Simulation summary

According to HSE06@PBE, the (001) facet of beta-InGaO3 (11.8 Å slab) has a valence band maximum below the vacuum level of 7.90 eV.

At the PBE level, the sodium nickel zirconium fluoride NaNiZr2F11 in C2/m shows a mass density of 3.59 g/cm3, a formation energy ΔEcp relative to the most competing phases of -9 meV/atom and a cohesive energy of 5.29 eV per atom.

According to r2SCAN, the titanium tantalum germanide TiTaGe2 in R-3m has a volume of 17.5 Å³ per atom.

At the r2SCAN level, CaLuPd2 in P4/mmm shows an energy width of the hyperbolic regime of 0.00 eV, a CIELAB chroma of 20, a CIELAB lightness of 83, an a* of 3, a CIE b* of 20 and a minimum principal-axis plasma energy ħω_p,min of 5.81 eV.

At the HSE06 level, KBa2NPo in Cmcm shows a computed direct band gap of 1.59 eV.

At the r2SCAN level, Pb2LuSbO6 in R3 shows a r2SCAN high-frequency relative permittivity of 5.27.

At the PBE level, TaSi2N4 in P-6m2 shows a volume of 12.8 Å³ per atom.

According to r2SCAN+rVV10, Bi2Br3Cl3 in P3 has a frequency of the highest optical mode at q = 0 neglecting LO–TO splitting of 263 cm⁻¹, a wavenumber of the most intense Raman band in the 120–400 cm⁻¹ region of 183 cm⁻¹, a scattering efficiency S of the strongest band at Raman shifts from 120 to 400 cm⁻¹ of 2109.4 10⁻⁹ per cm and steradian, a total Raman scattering efficiency in the 120–400 cm⁻¹ range (excluding LO modes) of 4474.8 10⁻⁹ per cm and steradian and an area of the dominant Raman band in the 120–400 cm⁻¹ window normalised to the whole-spectrum area of 37 %.

At the r2SCAN level, Al2InB3SbAs5 in Cm shows a hole effective mass (harmonic mean over directions) of 0.202 m₀ and a mixing energy relative to Al2InB3Sb6 and Al2InB3As6 in the Cm structure of -37.25 meV/atom.

At the vdW-DF-cx level, a two-dimensional crystal of tetragonal SnO (2-layer stack) shows an energy of cleavage of 0.56 J/m².

At the PBEsol level, Rh2CdSn intermetallic in Fm-3m (pressurized to 2.5 GPa) shows a volume of 15.9 Å³ per atom.

At the r2SCAN level, NbWCN in P3m1 (remark: doubtful) shows a phonon resistivity ρph perpendicular to c at room temperature of 23.00 micro-ohm cm, a ρc (phonon-limited, 300 K) of 32.16 micro-ohm cm, an EPC constant λ of 0.097 and an average distance an electron travels between collisions at room temperature of 26.08 nm.

According to r2SCAN+rVV10, NaSbS2 in R-3m has a mass density of 3.86 g/cm3, a formation energy ΔEcp relative to the most competing phases of 54 meV/atom and a cohesive energy of 3.28 eV per atom. Measurements on NaSbS2 (β, NaCl type, high-temperature modification, Fm-3m) find a density of 3.6 g/cm³ (X-ray density).

According to PET-MAD-S 1.6+D3(BJ) (machine-learned potential), a two-dimensional crystal of ordered InSe0.5S0.5 (bilayer, 180° twist, Se on top of In) has a bilayer binding energy of 0.299 J/m².

At the HSE06 level, the barium sulfide BaS in P63/mmc shows a computed direct band gap of 3.16 eV. As measured, BaS (phase not stated) has a smallest direct gap of 3.94 eV (2 K, at X).

According to HSE06, the silver gold fluoride AgAuF4 in I4/mcm has a computed direct band gap of 2.53 eV.